Calculated properties

According to r2SCAN+rVV10, IrTeBr (P42/mmc) has a net magnetization of 0.00 μ_B/atom.